First-principles data

compound; symmetry; case; functional; result
Ba2YCu2InO7; #123; -; r²SCAN; "shear modulus 61.8 GPa; Young's modulus 157 GPa; lateral contraction ratio ν 0.27; ρ_calc 6.47 g/cm³; hydrostatic bulk modulus 112 GPa; universal anisotropy index (5G_V/GR + KV/KR − 6) 0.28"
Rb4GaI5; #79; -; MACE-MPA-0 (machine-learned potential); "single-crystal elastic constant C44 2.39 GPa; ν_VRH 0.305; aggregate compressional wave velocity VP 2.111 km/s; transverse sound velocity vt of the polycrystalline aggregate 1.118 km/s; Debye temperature (elastic) 101.1 K"
La5Ni2Ge5; #12; -; r²SCAN; "unscreened free-electron (Drude) plasma energy 2.05 eV; smallest principal Drude plasma energy ħω_p 1.56 eV; energy of the lowest plasmon mode 13.46 eV; percentage of solar radiation absorbed by an opaque slab 48 %; luminous transmittance T_lum for a 10 nm thin film 28 %; hyperbolic bandwidth 0.00 eV"
ScWB4; P2/m; (016) surface; r²SCAN; surface energy σ 2.4 J/m²
NaBiSe2(21-34) surface; #166; -; r²SCAN+rVV10; surface energy σ 0.5 J/m²
IrPdSn4; #123; -; r²SCAN; "N_5d(EF) of Ir in states/(eV·Ir atom) 0.29; N_4d(EF) of Pd in states/(eV·Pd atom) 0.16; N_5s(EF) of Sn in states/(eV·Sn atom) 0.083; N_5p(EF) of Sn in states/(eV·Sn atom) 0.23"
P63mc CuI(11-20) on F-43m AlSb(110); -; -; r²SCAN+rVV10; "work of separation 0.40 J/m²; shortest nearest-neighbor distance across the interface 2.49 angstrom; dipole potential step across the interface -0.33 eV"
Ca2Au9Sn; #166; -; r²SCAN; "unscreened free-electron (Drude) plasma energy 4.11 eV; smallest principal Drude plasma energy ħω_p 3.89 eV; plasmonic quality factor −ε1/ε2 at 633 nm 0.90; percentage of solar radiation absorbed by an opaque slab 32 %; luminous transmittance T_lum for a 10 nm thin film 34 %; hyperbolic bandwidth 0.00 eV"
AgNiP4O12; #15; -; r²SCAN+U shifted to the HSE06 gap; "computed absorption onset energy minus bandgap 0.06 eV; direct optical absorption onset E_onset at 10 μm⁻¹ 3.24 eV; absorption coefficient at 589 nm from direct transitions 0.00 per μm; maximum theoretical PV efficiency for a 0.5-micrometer-thick absorber (direct absorption only) 11.6 %"
CaZn3Ge2; #12; -; r²SCAN; ρ × λ (worst axis) 80.7 ×10⁻¹⁶ Ω m²
SnGeHfO6; #149; -; r²SCAN; lowest zone-center optical phonon frequency (negative if imaginary) 79.02 1/cm
Tl2TcBr2Cl4; #139; -; HSE06; computed electronic band gap 2.7 eV